First-principles data

Q: What does r2SCAN give for Zr2GeTe (R3m)?
A: The (ρλ)_max (worst transport axis) is 289 ×10⁻¹⁶ Ω m².

Task: estimate the r2SCAN result for IrMg₂Ni₃ (P6₃/mmc).
Answer: (ρλ)_max (worst transport axis) 38.0 ×10⁻¹⁶ Ω m² and current spin polarisation P 3 %

Task: estimate the r2SCAN result for Ge₄Sc₂Zr₃ (P2₁/c).
Answer: (ρλ)_max (worst transport axis) 34.2 ×10⁻¹⁶ Ω m²

Task: estimate the r2SCAN result for Rh4Pd (Immm).
Answer: (ρλ)_max (worst transport axis) 5.63 ×10⁻¹⁶ Ω m²

Q: What does r2SCAN give for HfRh₅Sc₂Si₂ (P4/mbm)?
A: The (ρλ)_max (worst transport axis) is 69.6 ×10⁻¹⁶ Ω m².

Q: What does r2SCAN give for IrPt₂Zr (P4/mmm)?
A: The (ρλ)_max (worst transport axis) is 13.1 ×10⁻¹⁶ Ω m².

Task: estimate the r2SCAN result for LaRhZn (Pnma).
Answer: (ρλ)_max (worst transport axis) 36.8 ×10⁻¹⁶ Ω m²

Task: estimate the r2SCAN result for CaAu4Ge2 (C2/m).
Answer: (ρλ)_max (worst transport axis) 42.1 ×10⁻¹⁶ Ω m²

Q: What does r2SCAN give for Al (I4/mmm)?
A: The (ρλ)_max (worst transport axis) is 5.59 ×10⁻¹⁶ Ω m².

Task: estimate the r2SCAN result for In₃La₂Pt₄Sn (P-4m2).
Answer: (ρλ)_max (worst transport axis) 34.5 ×10⁻¹⁶ Ω m²

Q: What does r2SCAN give for Ag₄In₆Sr (P-6m2)?
A: The (ρλ)_max (worst transport axis) is 19.8 ×10⁻¹⁶ Ω m².

Task: estimate the r2SCAN result for AlCCo₂La₂ (Immm).
Answer: (ρλ)_max (worst transport axis) 30.7 ×10⁻¹⁶ Ω m²

Q: What does r2SCAN give for Ag₄In₃Sn (Pmm2)?
A: The (ρλ)_max (worst transport axis) is 19.0 ×10⁻¹⁶ Ω m².

Q: What does r2SCAN give for CaY5S6 (C2/m)?
A: The (ρλ)_max (worst transport axis) is 18.6 ×10⁻¹⁶ Ω m².

Q: What does r2SCAN+rVV10 give for S₆V₂W (C2/m)?
A: The (ρλ)_max (worst transport axis) is 345 ×10⁻¹⁶ Ω m².

Q: What does r2SCAN give for BaMg₉Y₂ (R-3m)?
A: The (ρλ)_max (worst transport axis) is 19.8 ×10⁻¹⁶ Ω m² and the current spin polarisation P is -16 %.

Q: What does r2SCAN+rVV10 give for Ba2RhAg (R3m)?
A: The (ρλ)_max (worst transport axis) is 86.9 ×10⁻¹⁶ Ω m².

Task: estimate the r2SCAN result for Mg₁₁YZn (C2/m).
Answer: (ρλ)_max (worst transport axis) 21.9 ×10⁻¹⁶ Ω m²

Q: What does r2SCAN give for GaLa₂Sn₈ (P4/mmm)?
A: The (ρλ)_max (worst transport axis) is 22.8 ×10⁻¹⁶ Ω m².

Q: What does r2SCAN give for Sc2HfB6 (P6/mmm)?
A: The (ρλ)_max (worst transport axis) is 18.1 ×10⁻¹⁶ Ω m².

Task: estimate the r2SCAN result for RhSnTi (P6₃/mmc).
Answer: (ρλ)_max (worst transport axis) 19.4 ×10⁻¹⁶ Ω m²

Task: estimate the r2SCAN result for FePdPt2 (R3m).
Answer: (ρλ)_max (worst transport axis) 17.7 ×10⁻¹⁶ Ω m² and current spin polarisation P 6 %

Q: What does r2SCAN give for La₁₃Mg₂ (P-1)?
A: The (ρλ)_max (worst transport axis) is 31.1 ×10⁻¹⁶ Ω m².

Q: What does r2SCAN give for Ag₃Ga₂La₃ (Cmcm)?
A: The (ρλ)_max (worst transport axis) is 26.2 ×10⁻¹⁶ Ω m².